Calculated properties

| Formula | Space group | Method | Result | lab value |
|---|---|---|---|---|
| CuRbCs2O2 | P4_2/mnm | r2SCAN+rVV10 | crystallographic density D_x 4.79 g cm⁻³; formation energy with respect to competing phases 23 meV/atom; cohesion energy 3.21 eV atom⁻¹ | - |
| ReHf2 | P6_3/mmc | PBE | crystallographic density D_x 15.50 g cm⁻³; formation energy with respect to competing phases 321 meV/atom; cohesion energy 6.79 eV atom⁻¹; electronic DOS g(E_F) 1.48 per eV per atom | - |
| Nb4Pd5Sn5 | I-4 | r²SCAN | crystallographic density D_x 8.34 g cm⁻³; formation energy with respect to competing phases 105 meV/atom; cohesion energy 4.77 eV atom⁻¹ | - |
| PdF2 | P2_1/c | r²SCAN | crystallographic density D_x 6.20 g cm⁻³; formation energy with respect to competing phases 13 meV/atom; cohesion energy 3.35 eV atom⁻¹ | PdF2 (phase not stated): density 5.76 g/cm³, cohesive energy 3.46 eV per atom (heats of formation) |
| SrMg2Hf3N6 | C2/m | r²SCAN | crystallographic density D_x 8.39 g cm⁻³; formation energy with respect to competing phases 109 meV/atom; cohesion energy 5.97 eV atom⁻¹ | - |
| PtBaF6 | R-3 | PBE | crystallographic density D_x 6.04 g cm⁻³; formation energy with respect to competing phases -176 meV/atom; cohesion energy 4.21 eV atom⁻¹ | - |
| PtCo2 | C2/c | r²SCAN | crystallographic density D_x 13.88 g cm⁻³; formation energy with respect to competing phases 60 meV/atom; cohesion energy 5.11 eV atom⁻¹; electronic DOS g(E_F) 0.79 per eV per atom | - |
| Fe4B6O13 | I-42m | r2SCAN+U | crystallographic density D_x 3.85 g cm⁻³; formation energy with respect to competing phases -18 meV/atom | - |
| KPaO3 | Fd-3m | r²SCAN | crystallographic density D_x 5.65 g cm⁻³; formation energy with respect to competing phases 61 meV/atom; cohesion energy 6.46 eV atom⁻¹ | - |
| NiTi4BN4 | P4/nmm | r²SCAN | crystallographic density D_x 5.61 g cm⁻³; formation energy with respect to competing phases 147 meV/atom; cohesion energy 6.37 eV atom⁻¹; electronic DOS g(E_F) 0.40 per eV per atom | - |
| Cr2LiRbO4 | R-3m | r2SCAN+U | crystallographic density D_x 4.99 g cm⁻³; formation energy with respect to competing phases 39 meV/atom | - |
| BeSiO3 | Cmce | r²SCAN | crystallographic density D_x 2.70 g cm⁻³; formation energy with respect to competing phases 26 meV/atom; cohesion energy 6.39 eV atom⁻¹ | - |